tetragonal AcRh₂Si₂ (I4/mmm)
functional: r²SCAN
unit cell volume: 189.3 Å³
number of formula units Z: 2